Simulation summary

Compound; Space group; Case; Method; Result
Cu₃Ge₅P₆; I-43m; -; r2SCAN+rVV10; calculated Eg 0.80 eV
HgO₂Pu₂; I4/mmm; -; DFT (r2SCAN); "EFG tensor eigenvalue Vzz for O 0.75 ×10²¹ V/m²; magnitude of CQ(O) 0.465 MHz; highest O NQR frequency 0.138 MHz"
In₄S₄Si; Cc; -; r2SCAN+rVV10 and r2SCAN; average ħω_LO 18 meV
MnRu₄Ta₃; Pmmm; (010) facet, outermost layer Ta₂Ru₂, subsurface TaMnRu₂; DFT (r2SCAN); work function φ 4.79 eV
C₂CsNa₂O₆; C2/m; -; DFT (r2SCAN); "magnetisation μ0M 0.070 T; spin polarisation at the Fermi level -100 %"
Ca₃Ge₄Ru₄; I-43m; -; DFT (r2SCAN); density of states at the Fermi level 0.35 per eV per atom
CrSbSe₃; P2₁/m; at T = 600 K; r2SCAN+rVV10; "median phonon group velocity (heat-carrying modes, minimum-κ direction) 1.3 km/s; median heat-carrier lifetime in the least thermally conductive direction 54 ps"
PbRhF6; R-3m; -; HSEsol; total magnetic moment per atom 0.12 Bohr magnetons per atom